Calculations on V6OsSi (space group No. 200) with r2SCAN yield a unit-cell volume (8 atoms) of 105.1 Å³ and a volume per atom of 13.14 Å³.
Calculations on fergusonite holmium tantalate (space group No. 15) with r2SCAN yield a volume of the unit cell of 289.9 Å³, a number of atoms in the cell of 24 and a volume per atom of 12.08 Å³.
With r2SCAN+rVV10, we obtain for Y3In3TiTe8 (space group R-3m) a unit cell volume (hexagonal axes) of 1490 Å³ and a number of atoms in the cell of 45.
Calculations on Fe7Ti5O18 (space group No. 1) with r2SCAN+U yield a conventional cell volume of 315.9 Å³ and a number of atoms in the cell of 30.
Calculations on AgZn2AlS4 (space group No. 121) with LDA yield a volume of the unit cell (16 atoms) of 308.9 Å³ and a volume per atom of 19.31 Å³.
With RPBE, we obtain for CdAl11 (space group Amm2) a unit cell volume of 413.9 Å³, a number of atoms in the cell of 24 and a volume per atom of 17.25 Å³.
Calculations on MgAlB (space group No. 216) with r2SCAN yield a volume of the unit cell (12 atoms) of 165.0 Å³.
With EAM (force field), we obtain for TiCu4 (space group Pnma) a unit-cell volume (Z = 4) of 260.9 Å³.
With mBEEF, we obtain for palladium monogermanide (space group No. 216) a conventional cell volume (Z = 4) of 172.7 Å³ and a volume per atom of 21.59 Å³.
With MACE-MPA-0 (machine-learned potential), we obtain for MgSc4Ir2 (space group No. 166) a cell volume V (hexagonal axes, 21 atoms) of 416.2 Å³ and a volume per atom of 19.82 Å³.
With r2SCAN, we obtain for Sr5CaO6 (space group C2/m) a volume of the unit cell (Z = 2) of 398.6 Å³.
With vdW-DF2, we obtain for PdSe2 (space group P63/mmc) a unit cell volume of 145.6 Å³, a number of atoms in the cell of 6 and a volume per atom of 24.27 Å³.
With r2SCAN, we obtain for TiIr3B4 (space group No. 176) a unit-cell volume (16 atoms) of 167.8 Å³.
With PBEsol, we obtain for MnFe2Al (space group No. 139) a conventional cell volume of 88.59 Å³ and a number of formula units Z of 2.
With PW91, we obtain for L12 PtAu3 a volume of the conventional unit cell of 70.36 Å³ and a number of atoms in the cell of 4.
With PET-MAD-S 1.6 (machine-learned potential), we obtain for AlIn3As4 (space group P-43m) a unit-cell volume of 215.3 Å³ and a number of formula units Z of 1.
Calculations on Pt3Ge (space group No. 12) with PET-OMat-S (machine-learned potential) yield a unit cell volume of 251.1 Å³ and a number of atoms in the cell of 16.
With PBE, we obtain for Cs3AlBi2 (space group No. 72) a volume of the conventional unit cell of 1199 Å³, a number of formula units Z of 4 and a volume per atom of 49.94 Å³.
With r2SCAN, we obtain for Bi4SnS4 (space group No. 12) a unit-cell volume (Z = 2) of 546.5 Å³ and a volume per atom of 30.36 Å³.
Calculations on 1T-nickel ditelluride (space group No. 164) with rVV10 yield a cell volume (Z = 1) of 72.51 Å³.
With PBEsol, we obtain for PdTeSe (space group No. 11) a conventional cell volume of 129.3 Å³, a number of formula units Z of 2 and a volume per atom of 21.55 Å³.
With r2SCAN, we obtain for CdSiO3 (space group R-3) a unit cell volume (hexagonal axes) of 312.3 Å³ and a number of formula units Z of 6.
Calculations on Ta7Ni (space group Im-3m) with EAM (force field) yield a unit-cell volume (Z = 2) of 275.2 Å³.
Calculations on Hf2NbMoN4 (space group No. 187) with PBEsol yield a cell volume (Z = 1) of 85.55 Å³.
With HSEsol, we obtain for rock-salt EuS (space group Fm-3m) a cell volume (Z = 4) of 204.5 Å³.
Calculations on V4W3 (space group No. 166) with PBEsol yield a conventional cell volume (hexagonal axes) of 295.4 Å³ and a number of atoms in the cell of 21.
Calculations on TiTcS2Br2 (space group No. 44) with r2SCAN+rVV10 yield a conventional cell volume (24 atoms) of 494.4 Å³ and a volume per atom of 20.60 Å³.
Calculations on VTeSe (space group No. 10) with HSE06+D3(BJ) yield a volume of the unit cell (Z = 2) of 127.9 Å³.
Calculations on boron monoselenide (space group No. 160) with rev-vdW-DF2 yield a conventional cell volume (hexagonal axes, 12 atoms) of 195.7 Å³ and a volume per atom of 16.31 Å³.
Calculations on Ba6SnPb2Ge3 (space group No. 5) with r2SCAN yield a conventional cell volume (24 atoms) of 894.9 Å³ and a volume per atom of 37.29 Å³.
With r2SCAN+rVV10, we obtain for MgTe3 (space group No. 229) a unit cell volume (Z = 2) of 235.0 Å³ and a volume per atom of 29.37 Å³.
Calculations on Ni2CuGa (space group No. 123) with HSE06 yield a cell volume of 45.86 Å³ and a number of formula units Z of 1.